When PdEu2Ge [No. 38] is calculated with DFT (r2SCAN), the Pd atomic magnetic moment μ(Pd) is -0.08 Bohr magnetons and the Ge atomic magnetic moment μ(Ge) is -0.07 Bohr magnetons.
When UCe2Na2Se6 [No. 12] is calculated with r²SCAN+rVV10, the U atomic magnetic moment μ(U) is 2.00 Bohr magnetons.
We ran DFT (r2SCAN) on KIrHF6 [No. 1] and found that its Ir atomic magnetic moment μ(Ir) is 0.49 Bohr magnetons.
When IrScBi2O8 [No. 65] is calculated with DFT (r2SCAN), the Ir atomic magnetic moment μ(Ir) is 0.56 Bohr magnetons.
We ran r²SCAN+rVV10 on C19H11Cl2MnN3 [No. 2] and found that its Mn atomic magnetic moment μ(Mn) is 4.08 Bohr magnetons.
We ran DFT (r2SCAN) on Sr5BiNi2O10 [I4/mmm] and found that its Ni atomic magnetic moment μ(Ni) is 0.66 Bohr magnetons.
When AgCuNi2N [No. 123] is calculated with DFT (r2SCAN), the Ni atomic magnetic moment μ(Ni) is 0.12 Bohr magnetons.
We ran DFT (r2SCAN) on Pt6CrV [No. 123] and found that its V atomic magnetic moment μ(V) is 1.44 Bohr magnetons and its Cr atomic magnetic moment μ(Cr) is 3.27 Bohr magnetons.